Computed values

Sr3CoNbO7 in P1 by r²SCAN+U → electron density of states mass 1.2 m_e, effective density of conduction states at 300 K 3.1e+19 per cm³, distance to the next conduction band of its spin 0.76 eV, hole mass 1.1 m_e, hole density of states mass 2.9 m_e, effective density of valence states at 300 K 1.2e+20 per cm³
CsVO3 in Pbcm, electron transport by HSE06+SOC (remark: The electrons are so heavy that they may hop rather than move in bands, which the calculation assumes) → Seebeck coefficient at 900 K (doping 1e+18 per cm³) -829 μV/K, Seebeck coefficient at 900 K (doping 1e+19 per cm³) -631 μV/K, Seebeck coefficient at 900 K (doping 1e+20 per cm³) -432 μV/K, Seebeck coefficient at 900 K (doping 1e+21 per cm³) -230 μV/K
AgSbTeO6 in P-31c, hole-type charge carriers by r²SCAN+SOC (remark: The undoped crystal's own electrons and holes change the coefficient by 10 μV/K or more up to 10¹⁸ per cm³ at 600 K and up to 10²⁰ at 900 K, and the second set's often at heavier doping and lower temperature too. Those values, of which some even have their sign reversed, hang on the gap, and on giving electrons and holes the same relaxation time. r2SCAN usually makes a gap too narrow. HSE06 gives these bands a gap of 1.85 eV) → Seebeck coefficient at 600 K (doping 1e+18 per cm³) 280 μV/K, Seebeck coefficient at 600 K (doping 1e+19 per cm³) 605 μV/K, Seebeck coefficient at 600 K (doping 1e+20 per cm³) 416 μV/K, Seebeck coefficient at 600 K (doping 1e+21 per cm³) 215 μV/K
stannite CuZn2InS4 in I-42m by DFT-r2SCAN → nearest neighbours (Cu–S) 2.30 Å, nearest neighbours (Zn–S) 2.34 Å, nearest neighbours (In–S) 2.48 Å